First-principles data

When Ga1 Sb1 Ti1 (Fdd2) is calculated with LDA, the cell volume is 423.7 Å³ and the number of formula units Z is 8.

When Pd1 Si1 Th1 (I4_1md) is calculated with r2SCAN, the cell volume (Z = 4) is 256.6 Å³.

When Cd3 Te4 Zn1 (C2/m) is calculated with PBEsol, the cell volume is 414.9 Å³, the number of formula units Z is 2 and the volume per atom is 25.93 Å³.

We ran MACE-MPA-0 (machine-learned potential) on Lu1 O3 Sb1 (R3m) and found that its cell volume (hexagonal axes, Z = 3) is 257.1 Å³ and its volume per atom is 17.14 Å³.

When In1 S1 Sc2 (R3m) is calculated with optB88-vdW, the cell volume (hexagonal axes) is 254.4 Å³, the number of atoms in the cell is 12 and the volume per atom is 21.20 Å³.

When MgTi2O5 (magnesium dititanate) (Pmmn) is calculated with SevenNet-l3i5 (machine-learned potential), the cell volume (16 atoms) is 201.0 Å³.

When Hg2 S1 Te1 (P-4m2) is calculated with PET-OMat-S (machine-learned potential), the cell volume is 127.1 Å³ and the number of formula units Z is 1.

When Ti2 V2 W3 (R-3m) is calculated with r2SCAN+D3(BJ), the cell volume (hexagonal axes) is 314.8 Å³, the number of atoms in the cell is 21 and the volume per atom is 14.99 Å³.

We ran r2SCAN on SrAgBi (P4/nmm) and found that its cell volume is 179.3 Å³ and its number of formula units Z is 2.

We ran r2SCAN on Ca1 Ga1 Li1 N2 (P2_1/c) and found that its cell volume (20 atoms) is 234.2 Å³ and its volume per atom is 11.71 Å³.

We ran r2SCAN on C1 Sb3 Sc2 Zr3 (P6_3/mcm) and found that its cell volume is 357.7 Å³ and its number of atoms in the cell is 18.

We ran PET-MAD-S 1.6 (machine-learned potential) on F4 Mg1 Pd1 (Cmmm) and found that its cell volume is 148.4 Å³ and its number of atoms in the cell is 12.

We ran PBE+D3(BJ) on Cl2 Nb1 P2 Sc1 (Pm) and found that its cell volume is 108.5 Å³ and its number of atoms in the cell is 6.

We ran r2SCAN+SOC on Cu4 Li1 Zn4 (I4/mmm) and found that its cell volume (18 atoms) is 224.9 Å³.

We ran r2SCAN+rVV10 on As4 Na2 Sn2 Zn1 (P-4m2) and found that its cell volume is 223.1 Å³ and its number of atoms in the cell is 9.

We ran PBE on B2 Ca1 Ge1 O6 (R-3) and found that its cell volume (hexagonal axes) is 310.8 Å³, its number of atoms in the cell is 30 and its volume per atom is 10.36 Å³.

When Pt4 Si5 V1 (P3m1) is calculated with SCAN+rVV10, the cell volume is 156.3 Å³ and the number of formula units Z is 1.

When Ba1 Ga1 Sn2 Zn1 (I4mm) is calculated with r2SCAN, the cell volume (Z = 2) is 261.2 Å³.

When Ba2 O1 Sb2 Sr2 (I4/mmm) is calculated with r2SCAN, the cell volume is 466.3 Å³ and the number of formula units Z is 2.

When Ag4 Ni1 Te4 (P-1) is calculated with r2SCAN+rVV10, the cell volume is 1649 Å³ and the number of atoms in the cell is 72.

When C2 Ga1 In1 Ti4 (P-6m2) is calculated with r2SCAN, the cell volume is 114.5 Å³ and the number of formula units Z is 1.

When Cu2Al2O5 (P2/c) is calculated with r2SCAN, the cell volume (Z = 8) is 712.8 Å³.

When PtSi (platinum monosilicide) (Pm-3m) is calculated with PBE, the cell volume (Z = 1) is 29.30 Å³.

When Ca1 Ge2 O7 Zr1 (C2/c) is calculated with r2SCAN, the cell volume is 595.8 Å³ and the number of atoms in the cell is 44.